| compound | symmetry | functional | remark | result |
|---|---|---|---|---|
| Pd9CoSn2 | P4/mmm, tetragonal | r2SCAN | - | unit cell volume 186.1 Å³; number of formula units Z 1 |
| TaNbCo2SiGe | I-4 | PBEsol | - | unit cell volume 352.9 Å³; number of formula units Z 4 |
| matlockite-type SrFCl | - | r2SCAN | - | unit cell volume 118.9 Å³; number of formula units Z 2 |
| Ca4As2S | P3m1 | PBEsol | - | unit cell volume 247.2 Å³; number of atoms in the cell 7; volume per atom 35.32 Å³ |
| Hf3Ge4SbTe | Cmcm, orthorhombic | r2SCAN | - | unit cell volume 716.8 Å³; number of formula units Z 4 |
| MoNiSi | F-43m | r2SCAN | - | unit cell volume (Z = 4) 173.9 Å³; volume per atom 14.50 Å³ |
| CsRbMgFeH6 | P3m1, trigonal | HSE06 | - | unit cell volume (Z = 1) 158.1 Å³; volume per atom 15.81 Å³ |
| Cd4Zn11Co2SnS18 | P3m1, trigonal | r2SCAN | - | unit cell volume 754.6 Å³; number of formula units Z 1 |
| Sb2S3 | P2_1/c, monoclinic | r²SCAN+rVV10 | - | unit cell volume 521.8 Å³; number of formula units Z 4 |
| NiOsSb4 | C2/m, monoclinic | r²SCAN+rVV10 | - | unit cell volume 514.1 Å³; number of formula units Z 4 |
| NaCu3S2 | P-3m1, trigonal | HSE06 | - | unit cell volume (Z = 1) 132.7 Å³ |
| TiS | P-6m2, hexagonal | r2SCAN | - | unit cell volume 29.73 Å³; number of atoms in the cell 2; volume per atom 14.86 Å³ |
| Sn2Pb3Si3 | Amm2, orthorhombic | MACE-MPA-0 (machine-learned potential) | - | unit cell volume (16 atoms) 502.4 Å³ |
| MgV2O6 | I4122 | r2SCAN | - | unit cell volume (Z = 4) 1289 Å³ |
| YScSb4 | Amm2, orthorhombic | PBE | - | unit cell volume (Z = 2) 313.0 Å³ |
| BiInS3 | R3m, rhombohedral | optB86b-vdW | - | unit cell volume (hexagonal axes) 393.0 Å³; number of atoms in the cell 15 |
| CBiO3 | R-3m, rhombohedral | rVV10 | - | unit cell volume (hexagonal axes) 417.8 Å³; number of atoms in the cell 30 |
| CoPt3 | P4/nmm, tetragonal | r2SCAN | doubtful | unit cell volume (Z = 2) 114.2 Å³ |
| WNbSi4 | P4/mmm, tetragonal | PBE | - | unit cell volume (Z = 1) 85.48 Å³ |
| CuMn2O4 | I41/amd | r2SCAN | - | unit cell volume 286.7 Å³; number of atoms in the cell 28; volume per atom 10.24 Å³ |
| Ta2Re2Se5Te3 | P3m1 | rev-vdW-DF2 | - | unit cell volume (12 atoms) 275.6 Å³ |
| LiNbO3 | P4mm | LDA | - | unit cell volume (Z = 1) 59.77 Å³; volume per atom 11.96 Å³ |
| PtPbSTe | R3m, rhombohedral | r2SCAN | - | unit cell volume (hexagonal axes, Z = 3) 293.8 Å³ |
| LaB5C | P4mm | PET-MAD-S 1.6 (machine-learned potential) | - | unit cell volume 69.23 Å³; number of formula units Z 1 |